First-principles data

## TiSn2NbTe8 in P3m1
optB88-vdW results
unit cell volume: 376.8 Å³
number of formula units Z: 1

## magnesium aluminium oxide spinel
r²SCAN results
unit cell volume: 528.4 Å³
number of formula units Z: 8

## C6H10Cl2N2 in P-1
r2SCAN+rVV10 results
unit cell volume (Z = 2): 392.0 Å³

## rocksalt lithium bromide
PBEsol results
unit cell volume (Z = 4): 158.8 Å³